Calculated properties

Task: estimate the r²SCAN result for α-FeF3 (remark: not the ground state).
Answer: net moment per formula unit 5.0 μB

Task: estimate the r2SCAN+rVV10 result for Hf4CN3 (space group R-3m, No. 166).
Answer: net moment per formula unit 0.00 μB

Task: estimate the r²SCAN result for LaMnAl3 (space group Pm-3m, No. 221).
Answer: net moment per formula unit 0.00 μB

Task: estimate the r2SCAN+rVV10 result for ZnHfCl6 (space group P-31c, No. 163).
Answer: net moment per formula unit 0.00 μB

Task: estimate the rev-vdW-DF2 result for HgTeSe2 (space group C2/m, No. 12).
Answer: net moment per formula unit 0.00 μB

Task: estimate the WC result for Mn3PtPd2 (space group P4/mmm, No. 123) (remark: not the ground state).
Answer: net moment per formula unit 13.13 μB

Q: What does vdW-DF-cx give for SrPoSe3 (space group Pnma, No. 62)?
A: The net moment per formula unit is 0.00 μB.

Q: What does r2SCAN+U give for LiNi3O4 (space group Cmmm, No. 65) (remark: the magnetic order is undecided)?
A: The net moment per formula unit is 1.00 μB.

Task: estimate the r2SCAN+U+rVV10 result for CaPbVCl6 (space group P-31c, No. 163).
Answer: net moment per formula unit 0.00 μB

Q: What does r²SCAN give for Cu4Ge11Te13 (space group Cm)?
A: The net moment per formula unit is 0.00 μB.

Task: estimate the r²SCAN result for ScMgMo (space group P4/nmm, No. 129).
Answer: net moment per formula unit 0.00 μB

Q: What does r²SCAN give for Pt2InSn (space group P-6m2)?
A: The net moment per formula unit is 0.00 μB.

Task: estimate the r²SCAN result for Sc4Ti20N13 (space group C2/m).
Answer: net moment per formula unit 0.00 μB

Q: What does GGA-PBEsol give for 9R-BaMnO3 (space group R-3m, No. 166) (remark: not the ground state)?
A: The net moment per formula unit is 3.0 μB.

Q: What does PBE+U give for CuZnCr4O8 (space group F-43m, No. 216) (remark: another spin order may be lower)?
A: The net moment per formula unit is 11.00 μB.

Task: estimate the RPBE result for rutile VO2.
Answer: net moment per formula unit 1.00 μB

Q: What does r²SCAN give for CdGaPS (space group R3m, No. 160)?
A: The net moment per formula unit is 0.00 μB.

Q: What does r²SCAN give for Na2Ti3O6 (space group C2/m, No. 12) (remark: the magnetic order is undecided)?
A: The net moment per formula unit is 0.00 μB.

Task: estimate the r²SCAN result for FeCoNi3 (space group Cmcm).
Answer: net moment per formula unit 6.91 μB

Task: estimate the r2SCAN+rVV10 result for RbUTe2Cl (space group P21/m).
Answer: net moment per formula unit 2.0 μB

Q: What does r²SCAN give for WB4 (space group Immm, No. 71)?
A: The net moment per formula unit is 0.00 μB.

Q: What does HSE06+D3(BJ) give for Hf2VSnS8 (space group P2/m, No. 10) (remark: another spin order may be lower)?
A: The net moment per formula unit is 1.00 μB.

Q: What does r2SCAN+U give for CsCrMoF6 (space group C2/c, No. 15)?
A: The net moment per formula unit is 0.00 μB.

Task: estimate the r²SCAN result for AgHTe (space group P213, No. 198).
Answer: net moment per formula unit 0.00 μB